Calculated properties

crystal, space group, case, method, result, lab value
RbLiGeF6, P312, -, HSE06+BSE, EB of the lowest-lying direct exciton 3.158 eV; optical gap (lowest bright exciton) 6.490 eV; real part of the complex refractive index at 589 nm with excitonic effects 1.445, -
K3TlF4, Pm-3m, -, HSE06+BSE, EB of the lowest-lying direct exciton 1.091 eV; optical gap (lowest bright exciton) 4.114 eV; real part of the complex refractive index at 589 nm with excitonic effects 1.823, -
Ca3WO6, C2/m, +3% uniaxial strain along [100], HSE06+BSE, EB of the lowest-lying direct exciton 1.171 eV; optical gap (lowest bright exciton) 3.967 eV; real part of the complex refractive index at 589 nm with excitonic effects 2.174, -
C3BrN, P21/m, at p = 8 GPa, HSE06+BSE, EB of the lowest-lying direct exciton 0.991 eV; optical gap (lowest bright exciton) 3.003 eV; real part of the complex refractive index at 589 nm with excitonic effects 2.400, -
ScSeCl, Pmmn, -, HSE06+BSE, EB of the lowest-lying direct exciton 0.374 eV, -
KAuO2, Cmcm, "+1.5% biaxial strain in the (001) plane, other dimensions held", HSE06+BSE, EB of the lowest-lying direct exciton 2.307 eV, -
beta-Al2TiO5, -, +2% uniaxial deformation along [001], HSE06+BSE, EB of the lowest-lying direct exciton 1.030 eV; optical gap (lowest bright exciton) 4.009 eV; real part of the complex refractive index at 589 nm with excitonic effects 2.054, "unstrained Al2TiO5 (Cmcm): refractive index = 2.025 (at 589 nm, least principal value)"
BaZrF6, Cmme, -, G0W0+BSE, EB of the lowest-lying direct exciton 2.449 eV; optical gap (lowest bright exciton) 9.122 eV; real part of the complex refractive index at 589 nm with excitonic effects 1.544, -
wakefieldite (YVO4), -, "biaxial ε∥ = +2%, (100) plane", HSE06+BSE, EB of the lowest-lying direct exciton 1.134 eV; optical gap (lowest bright exciton) 3.873 eV; real part of the complex refractive index at 589 nm with excitonic effects 2.102, unstrained YVO4 (I41/amd): refractive index = 1.97 (at 800 nm)
CdB2O4, I4/m, -2.4% uniaxial deformation along [001], G0W0+BSE, EB of the lowest-lying direct exciton 0.723 eV; real part of the complex refractive index at 589 nm with excitonic effects 1.788, -
Sr2ScTaO6, I4/m, -, HSE06+BSE, EB of the lowest-lying direct exciton 0.576 eV; real part of the complex refractive index at 589 nm with excitonic effects 2.193, -
Sr2AlNbO6, Fm-3m, "biaxial ε∥ = +0.5%, (110) plane", HSE06+BSE, EB of the lowest-lying direct exciton 0.720 eV; real part of the complex refractive index at 589 nm with excitonic effects 2.197, -